Calculated properties

Task: estimate the r2SCAN+rVV10 result for the cubic NiSi2(110)/orthorhombic W2C(010) interface.
Answer: work of separation 3.70 J/m2, shortest film–substrate distance 2.02 Å and contact potential difference Φ(film) − Φ(substrate) -0.11 eV

Task: estimate the r2SCAN+rVV10 result for Pm-3m AuZn(100) on Fm-3m Rb2TeCl6(100) (remark: this method failed a lab check: work of separation).
Answer: work of separation 0.310 J/m2

Q: What does r2SCAN+rVV10 give for I41/amd Sn(110) on Fm-3m HfN(100)?
A: The work of separation is 1.60 J/m2, the shortest film–substrate distance is 2.72 Å and the contact potential difference Φ(film) − Φ(substrate) is 2.34 eV.

Task: estimate the r2SCAN+rVV10 result for the orthorhombic ScAlO3(100)/cubic In2O3(110) interface.
Answer: work of separation 1.89 J/m2, shortest film–substrate distance 2.06 Å and interfacial dipole shift 0.569 eV

Q: What does r2SCAN+rVV10 give for Fm-3m Au(111) on R-3m RbLuSe2(10-14) (remark: this method failed a lab check: work of separation)?
A: The work of separation is 0.82 J/m2.

Task: estimate the r2SCAN+rVV10 result for P4/nmm LaOF(001) on R-3m CuCrO2(1-102).
Answer: work of separation 1.58 J/m2, shortest film–substrate distance 1.96 Å and interfacial dipole shift -0.486 eV

Task: estimate the r2SCAN+rVV10 result for P-6m2 WN(0001) on Pm-3n Nb3Te(111).
Answer: work of separation 5.34 J/m2, shortest film–substrate distance 2.66 Å and contact potential difference Φ(film) − Φ(substrate) 1.70 eV

Task: estimate the r2SCAN+rVV10 result for the orthorhombic Ag3Sn(001)/cubic TiRe(100) interface.
Answer: work of separation 3.59 J/m2, shortest film–substrate distance 2.79 Å and contact potential difference Φ(film) − Φ(substrate) -0.29 eV

Q: What does r2SCAN+rVV10 give for the orthorhombic SrCO3(100)/trigonal HfSe2(0001) interface?
A: The work of separation is 0.25 J/m2, the shortest film–substrate distance is 2.97 Å and the interfacial dipole shift is 0.12 eV.

Task: estimate the r2SCAN+rVV10 result for W(110) on Ga-ended Ti2GaC(0001) (211 MAX structure).
Answer: work of separation 4.72 J/m2, effective work of adhesion min(W_sep, 2γ_metal) 4.72 J/m2, contact angle 78 deg and vertical distance across the interface 2.12 Å

Task: estimate the r2SCAN+rVV10 result for the cubic Au(111)/tetragonal Ca4Bi2O(001) interface, lattice match 2 (remark: this method failed a lab check: work of separation).
Answer: work of separation 1.32 J/m2

Task: estimate the r2SCAN+rVV10 result for the orthorhombic LaRh(010)/cubic ZrCoBi(100) interface (remark: this method failed a lab check: work of separation).
Answer: work of separation 1.76 J/m2

Q: What does r2SCAN+rVV10 give for the hexagonal Ti2InN(0001)/rhombohedral KLuS2(0001) interface (remark: this method failed a lab check: work of separation)?
A: The work of separation is 0.367 J/m2.

Q: What does r2SCAN+rVV10 give for Fm-3m PbS(110) on F-43m CdTe(110), fit 2?
A: The work of separation is 0.355 J/m2, the shortest film–substrate distance is 2.54 Å and the interfacial dipole shift is -0.480 eV.

Q: What does r2SCAN+rVV10 give for the orthorhombic BaPdS2(110)/tetragonal HfO2(101) interface?
A: The work of separation is 0.68 J/m2, the shortest film–substrate distance is 2.64 Å and the interfacial dipole shift is -1.34 eV.

Task: estimate the r2SCAN+rVV10 result for Fm-3m CaF2(111) on R-3m MgAl2Se4(0001), fit 2.
Answer: work of separation 0.199 J/m2, shortest film–substrate distance 3.09 Å and interfacial dipole shift 0.126 eV

Q: What does r2SCAN+rVV10 give for F-43m ScNiBi(100) on P63/m Ba4Ta2O9(10-12)?
A: The work of separation is 1.03 J/m2, the shortest film–substrate distance is 1.86 Å and the interfacial dipole shift is 1.67 eV.

Task: estimate the r2SCAN+rVV10 result for the monoclinic ZnV2O6(001)/orthorhombic Ca3AsN(100) interface.
Answer: work of separation 1.30 J/m2 and shortest film–substrate distance 2.27 Å

Task: estimate the r2SCAN+rVV10 result for P-4m2 HgCdTe2(100) [zincblende (110)] on Pnma YScO3(001).
Answer: work of separation 0.63 J/m2, shortest film–substrate distance 2.22 Å and interfacial dipole shift 0.56 eV

Q: What does r2SCAN+rVV10 give for the monoclinic Al2Ge2O7(100)/monoclinic Lu2SiO5(11-1) interface?
A: The work of separation is 1.39 J/m2, the shortest film–substrate distance is 1.73 Å and the interfacial dipole shift is 1.14 eV.

Q: What does r2SCAN+rVV10 give for the hexagonal Ta3AlC2(0001)/orthorhombic PtSi(100) interface?
A: The work of separation is 4.30 J/m2, the shortest film–substrate distance is 2.44 Å and the contact potential difference Φ(film) − Φ(substrate) is -0.0189 eV.

Q: What does r2SCAN+rVV10 give for C2/m Ni3Sn4(001) on P-4m2 AlGaAs2(001) [zincblende (100)] (remark: this method failed a lab check: work of separation)?
A: The work of separation is 1.17 J/m2.

Q: What does r2SCAN+rVV10 give for the cubic TiN(100)/trigonal Ta2C(01-11) interface?
A: The work of separation is 2.76 J/m2, the shortest film–substrate distance is 2.20 Å and the contact potential difference Φ(film) − Φ(substrate) is -1.74 eV.

Task: estimate the r2SCAN+rVV10 result for the orthorhombic TlF(001)/hexagonal MgMoN2(10-10) interface.
Answer: work of separation 1.02 J/m2, shortest film–substrate distance 1.97 Å and interfacial dipole shift -0.46 eV